## Y4GaN3 in P6_3/mmc
LDA results
near-Fermi-level density of states (DOS, window half-width ≈ 0.4 eV): 0.310 states/eV per atom

## C24H16Cu4N30 in P-1
r²SCAN+rVV10 results
bulk/shear modulus ratio: 2.56
longitudinal elastic wave velocity (vl): 3.33 km s⁻¹
transverse sound velocity: 1.69 km s⁻¹
average sound velocity: 1.89 km s⁻¹
Debye characteristic temperature: 255 K
lower limit of lattice thermal conductivity: 0.77 W/mK

## Rh2O3(II)-type Ga2O3
r2SCAN results
phonon free energy at 50 K: 72 meV/atom
phonon free energy at 100 K: 71 meV/atom
phonon free energy at 200 K: 64 meV/atom
phonon free energy at 298 K: 50 meV/atom
phonon free energy at 600 K: -26 meV/atom
phonon free energy at 1000 K: -182 meV/atom

## Cs2CoO3 in Cmce
r²SCAN+U shifted to the HSE06 gap results
refractive index for 589 nm light polarised parallel to the a-axis: 2.03
index of refraction for b-polarized light (589 nm): 2.04
refractive index n in the crystallographic c direction at λ = 589 nm: 2.05